DFT results

A nitrogen-for-selenium substitution in Cu<sub>2</sub>BeSnSe<sub>4</sub> in I-4 (growth conditions giving the lowest defect formation energy) was studied in r²SCAN with HSE06 band edges, where its formation energy with the Fermi level at midgap equals 2.28 eV. Within r2SCAN, B2 MgAu is found to have a ΔH<sub>f</sub> of -0.6 eV/atom. Within r2SCAN, Sc<sub>3</sub>FeGa<sub>3</sub>Sn<sub>2</sub> in P-62m (remark: The state that began with all its spins parallel has lost its moments, and lies 38 meV per spin above this order in r2SCAN, which is far less than parallel spins do in the model. So its spins don't follow the model, and none of these values can be relied on) is found to have a paramagnetic Curie–Weiss temperature of -627 K. Within r2SCAN, strontium aluminate in P6<sub>1</sub>22 is found to have a Kurtz–Perry effective second-harmonic generation coefficient d<sub>KP</sub> of 0.00 pm/V and a maximum SHG coefficient d for parallel pump and harmonic polarizations of 0.00 pm/V. Sc<sub>3</sub>Sn in Pm-3m was studied in r2SCAN, where its ⟨V<sub>Bader</sub>⟩(Sc) equals 17.1 Å^3 and its ⟨V<sub>Bader</sub>⟩(Sn) equals 40.8 Å^3. MgFeRh2 in Fm-3m was studied in r2SCAN, where its C<sub>11</sub> equals 255 GPa, its C<sub>12</sub> equals 130 GPa and its C<sub>44</sub> equals 97.8 GPa. Within PBEsol, Mg<sub>2</sub>PdGa<sub>3</sub> in P6<sub>3</sub>/mmc is found to have a near-Fermi-level density of states (DOS, window half-width ≈ 0.4 eV) of 0.274 states/eV per atom. ordered Ta<sub>0.25</sub>Nb<sub>0.75</sub>Mo in Pmm2 was studied in PBEsol, where its lowest optical phonon frequency at Γ (imaginary shown as negative) equals 107.1 1/cm, its electron-phonon interaction constant lambda equals 0.732 and its conduction-electron mean free path at 300 K equals 2.165 nm. Within r2SCAN, RbEuCr<sub>2</sub>O<sub>8</sub> in C2/m is found to have a Eu magnetic moment of 5.94 μB. Within SevenNet-l3i5 (machine-learned potential), ordered Cs<sub>2</sub>Na<sub>0.5</sub>Li<sub>0.5</sub>BP<sub>2</sub> in Cm is found to have a ΔH<sub>f</sub> of -0.4 eV/atom. Within PBEsol, Sn<sub>3</sub>Ge<sub>2</sub>Si<sub>7</sub> in Cm (-1.2% axial strain in the [001] direction) is found to have a mean atomic volume of 23 Å³ per atom. Within r2SCAN, Ca<sub>2</sub>Rh<sub>2</sub>Zn<sub>15</sub> in R-3m is found to have an imaginary part of the dielectric constant due to interband transitions at 3 eV of 11 and an imaginary part of the dielectric constant due to interband transitions at 5 eV of 5.9. Within HSE06 with spin–orbit coupling, Al<sub>2</sub>GeSe in I-42d is found to have a relaxation-time-normalized electrical conductivity of the undoped crystal at 900 K of 0.00020 ×10¹⁸ per Ω m s. CsK<sub>2</sub>Sc(PO<sub>4</sub>)<sub>2</sub> in P-3m1 was studied in r2SCAN, where its K<sub>0</sub> equals 69 GPa. LiBa4CuO4(CO3)2 in I-42m was studied in HSE06, where its magnetization M equals 0.0 Bohr magnetons per atom. Within B3PW91, PbSi<sub>5</sub> in C2/m (ε<sub>biax</sub> = -1.2% in the (001) plane) is found to have a theoretical bandgap of 0.9 eV. the R-3m BaGeF<sub>6</sub>(01-12)/Pbcn MgNb<sub>2</sub>O<sub>6</sub>(110) interface, lattice match 2 was studied in r²SCAN+rVV10, where its work per unit area to separate the interface into two free surfaces equals 0.744 J/m², its minimum interfacial distance equals 2.10 angstrom and its potential step due to the interface dipole equals -0.127 eV. Within r2SCAN, Er3Co2Ge4 in C2/m is found to have a resistivity × MFP, worst axis of 45.2 ×10⁻¹⁶ Ω m². Within r2SCAN, Li<sub>8</sub>Bi<sub>2</sub>PdO<sub>10</sub> in C2/m is found to have an electron occupation of the 2p subshell per oxygen atom of 5.1 and an occupied O 2p band centre relative to the VBM of -2.48 eV. Within r2SCAN, a (114)-oriented NdBi<sub>2</sub>O<sub>4</sub>Cl surface in P4/mmm (top layer BiO<sub>2</sub>, then NdCl) (remark: 4f levels left out) is found to have an energy of occupied surface states above the valence band maximum of 0.44 eV and an average surface stress (f<sub>xx</sub> + f<sub>yy</sub>)/2 (positive in tension) of -0.6 N/m. Within r2SCAN, Pd<sub>2</sub>CuGa in I4/mmm is found to have a L* of 80, a CIELAB red-green coordinate a* of 1, a CIELAB b* of 5 and a C* (CIELAB color) of 5. SnVF<sub>5</sub> in Immm was studied in r²SCAN+U, where its magnetization M equals 0.0 Bohr magnetons per atom. Within r2SCAN, RbCaRu<sub>2</sub>O<sub>8</sub> in P-3m1 is found to have a N(E<sub>F</sub>) of 0.71 per eV per atom. Ag<sub>2</sub>CuS<sub>2</sub> in Immm was studied in r2SCAN, where its mean atomic volume equals 20 Å³ per atom. BaCu<sub>7</sub>Ga<sub>6</sub> in Ibam was studied in r2SCAN, where its K<sub>0</sub> equals 106 GPa. β-CoGa (ε<sub>biax</sub> = +2% in the (111) plane) was studied in LDA, where its theoretical bandgap equals 0.0 eV. Ta<sub>2</sub>MoMn in Pmma was studied in r2SCAN, where its theoretical band gap including spin-orbit coupling equals 0.00 eV. Within r2SCAN, the (10-11) surface of LaCrGe3 in P63/mmc (ending in half a plane of Cr over La) is found to have a work function Φ of 3.2 eV. Within PBEsol, Ti<sub>2</sub>Cr<sub>6</sub>C<sub>4</sub>AsP<sub>3</sub> in Cm is found to have a ΔH<sub>f</sub> of -0.5 eV/atom. Ti<sub>6</sub>PtAs<sub>2</sub> in P-62m was studied in LDA, where its theoretical bandgap equals 0.0 eV. CrCoIr<sub>2</sub> in Cmcm was studied in r2SCAN, where its Cr 3d partial density of states at the Fermi level per eV per Cr atom equals 0.59, its Co 3d partial density of states at the Fermi level per eV per Co atom equals 0.63 and its Ir 5d partial density of states at the Fermi level per eV per Ir atom equals 0.53. Sr<sub>3</sub>Ce<sub>2</sub>HfN<sub>6</sub> in C2/m was studied in r2SCAN, where its mean atomic volume equals 16 Å³ per atom.